Formula	Symmetry	Theory	Remark	Result
ScHfP2	C2/m	HSE	-	unit cell volume (Z = 2) 145.0 Å³
W4S2Te3Se3	Pm	rVV10	-	unit cell volume 270.2 Å³; number of formula units Z 1
SnSi2CGe2	P3m1	GGA-PBE	-	unit cell volume (Z = 1) 120.0 Å³
PdFe8	I4/mmm	HISS	doubtful: the cell isn't fully relaxed	unit cell volume 247.3 Å³; number of formula units Z 2
Mg3B2N4	C222	HSE	-	unit cell volume 1055 Å³; number of atoms in the cell 72
In2Ga2AsP3	R3m	PBE+D3(BJ)	-	unit cell volume (hexagonal axes, 24 atoms) 568.7 Å³; volume per atom 23.69 Å³
Hf2VNbN4	P-6m2	r²SCAN	-	unit cell volume 84.64 Å³; number of formula units Z 1; volume per atom 10.58 Å³
Ca3AgSn2	P4/mmm	HSE	-	unit cell volume (6 atoms) 164.7 Å³
B2 MnPd	Pm-3m	PET-OMat-S (machine-learned potential)	-	unit cell volume 30.42 Å³; number of formula units Z 1
Ag2ScBO4	I-4	r²SCAN	-	unit cell volume 193.6 Å³; number of atoms in the cell 16; volume per atom 12.10 Å³
VMoS2Te2	Cm	rev-vdW-DF2	-	unit cell volume (Z = 2) 256.0 Å³
Ca4Hg3Sb	I4/mmm	r²SCAN	-	unit cell volume (16 atoms) 434.4 Å³
diantimony trisulfide	C2/m	PET-OMat-S+D3(BJ) (machine-learned potential)	-	unit cell volume 478.0 Å³; number of formula units Z 4
CaPt4Ag	F-43m	GGA-PBEsol	-	unit cell volume 419.2 Å³; number of atoms in the cell 24
Rb2LiBiF6	Fm-3m	HSE	-	unit cell volume (40 atoms) 670.8 Å³
SiNI	Pca21	r2SCAN+D4	-	unit cell volume (12 atoms) 254.4 Å³
UAgCu4	F-43m	HSE	not the ground state; doubtful	unit cell volume (Z = 4) 371.1 Å³
MgZn3Te4	P-43m	r²SCAN	-	unit cell volume 238.8 Å³; number of atoms in the cell 8; volume per atom 29.85 Å³
VMn4Co10Ge5	R-3m	r²SCAN	-	unit cell volume (hexagonal axes) 694.2 Å³; number of atoms in the cell 60; volume per atom 11.57 Å³
caesium magnesium bromide	P63/mmc	GGA-PBEsol	-	unit cell volume (Z = 2) 319.5 Å³
La2RhBr2	P-3m1	r2SCAN+D4	-	unit cell volume 157.1 Å³; number of formula units Z 1
SrMnFe3O7	C2	HSE	-	unit cell volume (24 atoms) 307.7 Å³
zinc-blende CdS	F-43m	PBEsol+D3(BJ)	-	unit cell volume (Z = 4) 191.4 Å³
CsSrRu2Rh2Ge2As2	P-4m2	r²SCAN	-	unit cell volume (10 atoms) 218.3 Å³